DFT results

| formula | symmetry | functional | result |
|---|---|---|---|
| MnGeP2 | I-42d | DFT-PBE | cell volume V 325.3 Å³; number of formula units Z 4; volume per atom 20.33 Å³ |
| AgHg<sub>2</sub>InTe<sub>4</sub> | I-42m, No. 121 | DFT-r2SCAN | unit cell volume 556.6 Å³; number of formula units Z 2 |
| PtAg | P4/mmm, No. 123 | DFT-r2SCAN | cell volume V (Z = 1) 32.32 Å³ |
| Si<sub>5</sub>Ge<sub>7</sub>N<sub>16</sub> | P1, No. 1 | DFT-r2SCAN | unit cell volume 323.4 Å³; number of formula units Z 1 |
| ZrFePd<sub>2</sub> | I4/mmm, No. 139 | SevenNet-l3i5 (machine-learned potential) | unit cell volume (8 atoms) 125.4 Å³ |
| TaRu<sub>7</sub> | P-6m2, No. 187 | DFT-r2SCAN | conventional cell volume 112.1 Å³; number of formula units Z 1 |
| TiIr<sub>2</sub>Ga | Fm-3m, No. 225 | GAM | cell volume V (16 atoms) 232.8 Å³ |
| In2NP | P-6m2 | PBE+D3(BJ) | volume of the unit cell 97.28 Å³; number of atoms in the cell 4; volume per atom 24.32 Å³ |
| Eu3MgSi2O8 | P-3 | DFT-r2SCAN | cell volume V 531.7 Å³; number of atoms in the cell 42 |
| U<sub>4</sub>Tc<sub>7</sub>Ge<sub>6</sub> | Im-3m, No. 229 | DFT-r2SCAN | conventional cell volume (Z = 2) 576.0 Å³ |
| ordered Bi<sub>2</sub>Te<sub>0.5</sub>Se<sub>2.5</sub> | Cm, No. 8 | PET-OMat-S+D3(BJ) (machine-learned potential) | unit-cell volume 585.4 Å³; number of atoms in the cell 20 |
| Pb<sub>2</sub>SSe | R-3m, No. 166 | DFT (LDA) | cell volume (hexagonal axes) 316.3 Å³; number of formula units Z 3; volume per atom 26.35 Å³ |